DFT results

- Hg2SeS (P3m1): r2SCAN+rVV10 energy above hull 43 meV/atom, cohesive energy 2.02 eV/atom, states at Fermi level 0.008 per eV per atom, unenhanced Sommerfeld coefficient 0.072 mJ/(mol K²), density 7.79 g/cm³, formation energy with spin-orbit coupling -0.216 eV/atom
- tetragonal La2Cu4Zn3Al (P-4m2): r²SCAN energy above hull 53 meV/atom, cohesive energy 3.42 eV/atom, states at Fermi level 0.62 per eV per atom, unenhanced Sommerfeld coefficient 14.6 mJ/(mol K²), density 6.87 g/cm³
- monoclinic LiRe2O2F6 (C2): r²SCAN energy above hull 17 meV/atom, cohesive energy 4.84 eV/atom, states at Fermi level 0.20 per eV per atom, unenhanced Sommerfeld coefficient 5.2 mJ/(mol K²), density 6.52 g/cm³, formation energy with spin-orbit coupling -2.316 eV/atom
- NiV2Te6 (C2/m): r2SCAN+rVV10 energy above hull 181 meV/atom, cohesive energy 3.58 eV/atom, states at Fermi level 0.32 per eV per atom, unenhanced Sommerfeld coefficient 6.93 mJ/(mol K²), density 6.80 g/cm³, formation energy with spin-orbit coupling -0.262 eV/atom
- rhombohedral Sc4Cu2AuGa (R-3m): r²SCAN energy above hull 13 meV/atom, cohesive energy 4.30 eV/atom, states at Fermi level 0.62 per eV per atom, unenhanced Sommerfeld coefficient 11.68 mJ/(mol K²), density 6.60 g/cm³, formation energy with spin-orbit coupling -0.547 eV/atom
- orthorhombic LaZnAl (Imma): r²SCAN energy above hull 27 meV/atom, cohesive energy 3.45 eV/atom, states at Fermi level 0.55 per eV per atom, unenhanced Sommerfeld coefficient 3.87 mJ/(mol K²), density 5.94 g/cm³
- tetragonal Ba2AgGa (P4/mmm): r²SCAN energy above hull 77 meV/atom, cohesive energy 2.75 eV/atom, states at Fermi level 0.53 per eV per atom, unenhanced Sommerfeld coefficient 5.04 mJ/(mol K²), density 5.53 g/cm³
- monoclinic Ba5LaPd4 (C2/m): r²SCAN energy above hull 45 meV/atom, cohesive energy 3.57 eV/atom, states at Fermi level 0.54 per eV per atom, unenhanced Sommerfeld coefficient 12.8 mJ/(mol K²), density 5.36 g/cm³
- rhombohedral RhPd2Sn4 (R-3m): r²SCAN energy above hull 61 meV/atom, cohesive energy 4.21 eV/atom, states at Fermi level 0.34 per eV per atom, unenhanced Sommerfeld coefficient 5.53 mJ/(mol K²), density 8.99 g/cm³, formation energy with spin-orbit coupling -0.395 eV/atom
- NiRh3Pt4 (C2/m): r²SCAN energy above hull 43 meV/atom, cohesive energy 5.48 eV/atom, states at Fermi level 1.32 per eV per atom, unenhanced Sommerfeld coefficient 24.96 mJ/(mol K²), density 16.68 g/cm³, formation energy with spin-orbit coupling -0.023 eV/atom
- monoclinic EuGa (C2/m): r²SCAN energy above hull 0.0 meV/atom, cohesive energy 3.06 eV/atom, states at Fermi level 0.75 per eV per atom, unenhanced Sommerfeld coefficient 3.54 mJ/(mol K²), density 7.13 g/cm³
- ScMg2Bi (P4/mmm): r²SCAN energy above hull 147 meV/atom, cohesive energy 2.71 eV/atom, states at Fermi level 0.68 per eV per atom, unenhanced Sommerfeld coefficient 6.40 mJ/(mol K²), density 5.39 g/cm³, formation energy with spin-orbit coupling -0.250 eV/atom
- tetragonal VNi3Pt12 (P4/mmm): r²SCAN energy above hull 15 meV/atom, cohesive energy 5.63 eV/atom, states at Fermi level 1.16 per eV per atom, unenhanced Sommerfeld coefficient 43.7 mJ/(mol K²), density 18.53 g/cm³, formation energy with spin-orbit coupling -0.197 eV/atom
- tetragonal Sr2Au4ZnAl3 (P-4m2): r²SCAN energy above hull 12 meV/atom, cohesive energy 3.61 eV/atom, states at Fermi level 0.48 per eV per atom, unenhanced Sommerfeld coefficient 11.2 mJ/(mol K²), density 8.65 g/cm³, formation energy with spin-orbit coupling -0.678 eV/atom
- tetragonal Hf4RhAu (P4/mmm): r²SCAN energy above hull 0.0 meV/atom, cohesive energy 6.27 eV/atom, states at Fermi level 0.50 per eV per atom, unenhanced Sommerfeld coefficient 7.14 mJ/(mol K²), density 14.41 g/cm³, formation energy with spin-orbit coupling -0.565 eV/atom
- cubic Sr3Pd20Si6 (Fm-3m): r²SCAN energy above hull 0.0 meV/atom, cohesive energy 4.68 eV/atom, states at Fermi level 0.35 per eV per atom, unenhanced Sommerfeld coefficient 24.1 mJ/(mol K²), density 9.03 g/cm³
- Ce2UP3 (P-3m1): r2SCAN+rVV10 energy above hull 10 meV/atom, cohesive energy 5.80 eV/atom, states at Fermi level 0.85 per eV per atom, unenhanced Sommerfeld coefficient 12.00 mJ/(mol K²), density 6.89 g/cm³, formation energy with spin-orbit coupling -1.583 eV/atom
- orthorhombic PdSnTe (Pca21): r²SCAN energy above hull 20 meV/atom, cohesive energy 3.64 eV/atom, states at Fermi level 0.17 per eV per atom, unenhanced Sommerfeld coefficient 1.23 mJ/(mol K²), density 8.26 g/cm³, formation energy with spin-orbit coupling -0.423 eV/atom
- orthorhombic V3Ni2Rh3 (Immm): r²SCAN energy above hull 50 meV/atom, cohesive energy 5.27 eV/atom, states at Fermi level 0.76 per eV per atom, unenhanced Sommerfeld coefficient 14.32 mJ/(mol K²), density 9.44 g/cm³
- monoclinic Rb3Cu2FeCl9 (C2/m): r2SCAN+U energy above hull 18 meV/atom, states at Fermi level 0.09 per eV per atom, unenhanced Sommerfeld coefficient 3.1 mJ/(mol K²), density 3.45 g/cm³
- tetragonal Ba2AgAl4Ge3 (P-4m2): r²SCAN energy above hull 108 meV/atom, cohesive energy 3.64 eV/atom, states at Fermi level 0.29 per eV per atom, unenhanced Sommerfeld coefficient 6.8 mJ/(mol K²), density 5.13 g/cm³
- Y2SnSi (P21/m): r²SCAN energy above hull 44 meV/atom, cohesive energy 4.87 eV/atom, states at Fermi level 0.46 per eV per atom, unenhanced Sommerfeld coefficient 4.36 mJ/(mol K²), density 5.46 g/cm³, formation energy with spin-orbit coupling -0.834 eV/atom
- monoclinic Ag5Ga7 (C2/m): r²SCAN energy above hull 123 meV/atom, cohesive energy 2.74 eV/atom, states at Fermi level 0.31 per eV per atom, unenhanced Sommerfeld coefficient 8.9 mJ/(mol K²), density 7.78 g/cm³
- tetragonal Ca2MgPd (P4/mmm): r²SCAN energy above hull 95 meV/atom, cohesive energy 2.86 eV/atom, states at Fermi level 0.69 per eV per atom, unenhanced Sommerfeld coefficient 6.48 mJ/(mol K²), density 3.33 g/cm³